DFT results

crystal; space group; system; functional; result
KNa2B3O6; C2/c; element: Na; a learned potential, harmonic, on a structure that the potential relaxed and DFT didn't; "ratio of the lowest phonon gap's upper edge to its lower (1 if there is no gap) by a learned potential 1.27; zero-point energy by a learned potential 97.4 meV per atom; vibrational entropy at 298 K by a learned potential 232 J/(mol K); mean frequency of Na's vibrations by a learned potential 157 cm⁻¹"
B1 Ba1 F3 O1; Cc; -; a learned potential, harmonic, on a structure that the potential relaxed and DFT didn't; "ratio of the lowest phonon gap's upper edge to its lower (1 if there is no gap) by a learned potential 1.04; zero-point energy by a learned potential 78.4 meV per atom; vibrational entropy at 298 K by a learned potential 126.6 J/(mol K)"
Cs2SnH2Cl4; C2/m; element: Sn; PET-MAD, harmonic (on a structure that the potential relaxed and DFT didn't); "ratio of the lowest phonon gap's upper edge to its lower (1 if there is no gap) by a learned potential 1.12; zero-point energy by a learned potential 59.0 meV per atom; vibrational entropy at 298 K by a learned potential 342.9 J/(mol K); harmonic heat capacity at 298 K by a learned potential 186.3 J/(mol K); mean frequency of Sn's vibrations by a learned potential 110 cm⁻¹; root-mean-square displacement of Sn along one axis at 298 K by a learned potential 0.182 Å"
Gd1 Na3 O3; Pmmm; -; a learned potential, harmonic, on a structure that the potential relaxed and DFT didn't; "ratio of the lowest phonon gap's upper edge to its lower (1 if there is no gap) by a learned potential 1; zero-point energy by a learned potential 48.5 meV per atom; vibrational entropy at 298 K by a learned potential 166.6 J/(mol K)"